[TM] gamma-TiCu in P4/nmm, +3% shear strain between [100] and [001]: density of states within about 0.2 eV of the Fermi level = 0.611 states/eV per atom, mean Fermi velocity = 3.751 10⁵ m/s, energy relative to the unstrained cell = 4.103 meV/atom, shear stress = 2.906 GPa
[DFT-r2SCAN] InGaZnO₄ in #10, N_O-Sn_Ga associate, long-range-ordered alloy (remark: the host may rearrange around N_O–Sn_Ga(+3)): transition level above valence band (+3/+1) = -0.59 eV
[DFT-r2SCAN] ScAsO3 in R3m: formation energy = -2.53 eV/atom
[DFT-r2SCAN] LaRhCuSn2 in P21/m: plasma frequency = 4.60 eV, rms Fermi velocity = 5.95 ×10⁵ m/s, resistivity times mean free path = 14.6 ×10⁻¹⁶ Ω m², lowest plasma frequency = 3.55 eV, highest plasma frequency = 5.09 eV, resistivity times mean free path along best axis = 12.3 ×10⁻¹⁶ Ω m²
[DFT-HSE06] Er₂SiBr₂ in #164 (remark: 4f levels left out): calculated band gap = 0.26 eV
[spin-polarised G0W0@r2SCAN] MgFeCrO4 in Imma, start: r²SCAN: margin from the conduction edge up to the lowest empty d level by G0W0 from r2SCAN = 0.00 eV
[DFT-r2SCAN] CaAg2Se2 in P-3m1 (remark: without LO-TO splitting): highest zone-center phonon = 191 cm-1
[MACE-MPA-0+D3(BJ) (machine-learned potential)] Ba2GaSbO6 in Fm-3m: lowest optical phonon at the zone centre (negative if imaginary) = 130.7 cm⁻¹
[DFT-r2SCAN] (110)-oriented Y₂CrO₅ surface in #62: surface energy = 1.02 J/m2
[r2SCAN+U] Na₃CrO₄ in #4: field gradient Vzz (Cr) = 9.09 ×10²¹ V/m², field gradient's asymmetry (Cr) = 0.58, quadrupole coupling size (Cr) = 33.0 MHz, highest NQR line (Cr) = 17.4 MHz
[MS-B86bl] InTe2 in P-3m1: volume = 30.0 Å³/atom
[PBEsol+DMFT] Na8Cu5O10 in Cm, neutral Na vacancy (site 4 of 5), 46-atom cell: largest lasting moment of a d shell in the paramagnet = 0.655 μB, largest instantaneous moment of a d shell = 0.895 μB